Simulation summary

Crystal  Space group  Theory  Result
Pd2CuSn  Fm-3m  DFT (r2SCAN)  Bader partial charge averaged over Pd sites -0.48 e; Bader partial charge averaged over Cu sites 0.22 e; Bader partial charge averaged over Sn sites 0.73 e
YIn₃Te₄  R3̄m  r²SCAN+rVV10  Bader partial charge averaged over Y sites 1.82 e; Bader partial charge averaged over In sites 0.65 e; Bader partial charge averaged over Te sites -0.94 e
CaLaPdSi₂  C2/m  DFT (r2SCAN)  Bader partial charge averaged over Ca sites 1.37 e; Bader partial charge averaged over La sites 1.57 e; Bader partial charge averaged over Pd sites -1.10 e; Bader partial charge averaged over Si sites -0.91 e
GaAm₃O₆  Cmc2₁  DFT (r2SCAN)  Bader partial charge averaged over Ga sites 1.84 e; Bader partial charge averaged over Am sites 2.07 e; Bader partial charge averaged over O sites -1.34 e
MgPt₃O₈  R3̄m  r²SCAN+rVV10  Bader partial charge averaged over Mg sites 1.77 e; Bader partial charge averaged over Pt sites 1.75 e; Bader partial charge averaged over O sites -0.88 e
Ni15GaSb4  P4/mmm  DFT (r2SCAN)  Bader partial charge averaged over Ni sites -0.12 e; Bader partial charge averaged over Ga sites 0.43 e; Bader partial charge averaged over Sb sites 0.33 e
Y₂WO₃(SeO₃)₃  P1̄  DFT (r2SCAN)  Bader partial charge averaged over Y sites 2.34 e; Bader partial charge averaged over W sites 3.05 e; Bader partial charge averaged over Se sites 2.11 e; Bader partial charge averaged over O sites -1.17 e
Mg2PdPt  Fm-3m  DFT (r2SCAN)  Bader partial charge averaged over Mg sites 1.61 e; Bader partial charge averaged over Pd sites -1.18 e; Bader partial charge averaged over Pt sites -2.03 e
Tl₃Bi₂InS₆  C2/m  r²SCAN+rVV10  Bader partial charge averaged over Tl sites 0.60 e; Bader partial charge averaged over Bi sites 1.35 e; Bader partial charge averaged over In sites 1.42 e; Bader partial charge averaged over S sites -0.99 e
Rb₄B₉Se₉  P1̄  DFT (r2SCAN)  Bader partial charge averaged over Rb sites 0.84 e; Bader partial charge averaged over B sites 0.48 e; Bader partial charge averaged over Se sites -0.85 e
Zr6FeTe2  P-62m  DFT (r2SCAN)  Bader partial charge averaged over Zr sites 0.90 e; Bader partial charge averaged over Fe sites -1.99 e; Bader partial charge averaged over Te sites -1.70 e
BaAsH  P2₁/m  r²SCAN+rVV10  Bader partial charge averaged over Ba sites 1.39 e; Bader partial charge averaged over As sites -1.02 e; Bader partial charge averaged over H sites -0.37 e
C₃H₈N₄O₂S  P2₁/c  r²SCAN+rVV10  Bader partial charge averaged over C sites 1.46 e; Bader partial charge averaged over H sites 0.45 e; Bader partial charge averaged over O sites -1.29 e; Bader partial charge averaged over N sites -1.34 e; Bader partial charge averaged over S sites -0.04 e
Co₂Rh₃Ir₄  C2/m  DFT (r2SCAN)  Bader partial charge averaged over Co sites 0.45 e; Bader partial charge averaged over Rh sites -0.06 e; Bader partial charge averaged over Ir sites -0.18 e
Sc₃SeS₂  Immm  DFT (r2SCAN)  Bader partial charge averaged over Sc sites 1.61 e; Bader partial charge averaged over Se sites -1.50 e; Bader partial charge averaged over S sites -1.66 e
C11H12F2N4O3  P21  r²SCAN+rVV10  Bader partial charge averaged over C sites 0.67 e; Bader partial charge averaged over H sites 0.23 e; Bader partial charge averaged over O sites -1.17 e; Bader partial charge averaged over N sites -1.32 e; Bader partial charge averaged over F sites -0.68 e
Ba₂Zr₃O₈  C2/m  DFT (r2SCAN)  Bader partial charge averaged over Ba sites 1.62 e; Bader partial charge averaged over Zr sites 2.62 e; Bader partial charge averaged over O sites -1.39 e
Sc₅TiC₄  C2/m  DFT (r2SCAN)  Bader partial charge averaged over Ti sites 1.80 e; Bader partial charge averaged over C sites -2.15 e
LaPt₄Ge₁₂  Im3̄  DFT (r2SCAN)  Bader partial charge averaged over La sites 1.64 e; Bader partial charge averaged over Pt sites -1.00 e; Bader partial charge averaged over Ge sites 0.20 e
Sc₂RhIr  Fm3̄m  DFT (r2SCAN)  Bader partial charge averaged over Sc sites 1.61 e; Bader partial charge averaged over Rh sites -1.28 e; Bader partial charge averaged over Ir sites -1.94 e
ScGeTe3  P21/m  r²SCAN+rVV10  Bader partial charge averaged over Sc sites 1.65 e; Bader partial charge averaged over Ge sites 0.46 e; Bader partial charge averaged over Te sites -0.70 e
CdIn₂Cl₂F₂  C2/m  r²SCAN+rVV10  Bader partial charge averaged over Cd sites 1.28 e; Bader partial charge averaged over In sites 0.86 e; Bader partial charge averaged over Cl sites -0.68 e; Bader partial charge averaged over F sites -0.82 e
MnGeAsO  P4/nmm  r²SCAN+rVV10  Bader partial charge averaged over Mn sites 0.58 e; Bader partial charge averaged over Ge sites 1.36 e; Bader partial charge averaged over As sites -0.66 e; Bader partial charge averaged over O sites -1.28 e
CeCd2I8  C2/m  r²SCAN+rVV10  Bader partial charge averaged over Ce sites 1.86 e; Bader partial charge averaged over Cd sites 0.80 e; Bader partial charge averaged over I sites -0.43 e